## ZrNbTi₂O₈ [C222]
PET-OMat-S (machine-learned potential) results
volume of the unit cell: 312.3 Å³
number of formula units Z: 2

## Cs₄TiO₄ [C2/m]
DFT (r2SCAN) results
volume of the unit cell: 444.2 Å³
number of atoms in the cell: 18

## LaLuAg₂Cu₂Zn₆ [Imm2]
SevenNet-l3i5 (machine-learned potential) results
volume of the unit cell (24 atoms): 428.6 Å³

## Sr₂V₂O₇ [Cmcm]
DFT (PBEsol) results
volume of the unit cell: 518.5 Å³
number of atoms in the cell: 44